First-principles data

Ba$_2$Ca$_3$Pt$_2$ [C2/m] was studied in r2SCAN, where its energy above hull equals 74 meV/atom, its cohesive energy equals 3.73 eV/atom, its states at Fermi level equals 0.52 per eV per atom, its unenhanced Sommerfeld coefficient equals 8.61 mJ/(mol K²), its density equals 5.45 g/cm³ and its formation energy with spin-orbit coupling equals -0.598 eV/atom.

Within r2SCAN+rVV10, KAgCmTe$_3$ [Cmcm] is found to have an energy above hull of 68 meV/atom, a cohesive energy of 3.63 eV/atom, a states at Fermi level of 0.57 per eV per atom, an unenhanced Sommerfeld coefficient of 1.62 ×10⁻⁴ k_B/K per atom, a density of 6.64 g/cm³ and a net moment of 0.00 μB per formula unit.